Calculated properties

Crystal; Symmetry; Theory; Result
CoMn3O8; P63mc, no. 186; r2SCAN+U; "avg. spin mag. moment per Co integration sphere 0.90 μ_B; avg. spin mag. moment per Mn integration sphere 2.60 μ_B"
NbCrFe; Imma, no. 74; r2SCAN meta-GGA; "avg. spin mag. moment per Cr integration sphere 1.21 μ_B; avg. spin mag. moment per Fe integration sphere 2.33 μ_B"